Within LDA, PtSbSe [Pmn2$_{1}$, #31] (remark: without LO-TO splitting) is found to have an ω$_{max}$(Γ) of 221 cm-1. Within r2SCAN, Cu$_{3}$AgIn [C2/m, #12] is found to have an unscreened Drude plasma energy of 5.92 eV, a minimum unscreened plasma energy over polarizations of 5.48 eV, a lowest plasmon energy of 10.35 eV, a localized surface plasmon resonance quality factor −ε$_{1}$/ε$_{2}$ at 633 nm of 1.3, a solar-weighted absorptance of an optically thick sample of 24 % and a daylight transmittance of a 10 nm film of 31 %. The Ca 2p3/2 core level of γ-Ca2SiO4 [Pnma] was studied in HSE06, where its E$_{B}$ referred to the valence-band maximum (VBM) equals 342.69 eV. Experiment gives SiO2 (P3221) a density of 2.6 g/cm³ (quartz, citrine variety) and a cohesive energy of 1851 kJ/mol (quartz, 0 K). Within r2SCAN+rVV10, alpha-quartz SiO2 [P3221] is found to have a theoretical density of 2.71 g/cm³, an energy above the convex hull of competing phases of -378 meV per atom and an atomization energy per atom of 6.56 eV per atom.